Simulation summary

Sc3InGa2N6 (C2/m) by DFT-PBE => cell volume 270.7 Å³, number of formula units Z 2
C49 zirconium disilicide by LAK => cell volume (Z = 4) 204.8 Å³
orthorhombic TiIrO₄ (Cmmm) by DFT-PBEsol => cell volume (Z = 2) 126.1 Å³
tetragonal MgSn₄Te₅ (I4/m) by r²SCAN+rVV10 => cell volume 614.6 Å³, number of formula units Z 2, volume per atom 30.73 Å³
orthorhombic LaTh₂PS₄ (Pna2₁) by r²SCAN+rVV10 => cell volume (32 atoms) 764.2 Å³, volume per atom 23.88 Å³
orthorhombic KHg₂InSe₄ (I222) by PBEsol+D3 => cell volume (16 atoms) 450.5 Å³
cubic CoPdSi (F-43m) by PET-OMat-S (machine-learned potential) => cell volume 166.8 Å³, number of atoms in the cell 12
hexagonal K₂TlBi (P6₃mc) by DFT-PBE => cell volume 333.0 Å³, number of formula units Z 2, volume per atom 41.63 Å³
cubic ordered NaTa₀.₅Nb₀.₅O₃ (Fm-3m) by MACE-MPA-0 (machine-learned potential) => cell volume (40 atoms) 510.1 Å³
monoclinic K₂Cd₃SnP₄ (Cm) by hybrid DFT (HSE06) => cell volume 524.6 Å³, number of atoms in the cell 20
MnP-type palladium monogermanide by DFT (r2SCAN) => cell volume (Z = 4) 129.2 Å³
tetragonal KNaSO₄ (I-4) by hybrid DFT (HSE06) => cell volume (Z = 2) 232.3 Å³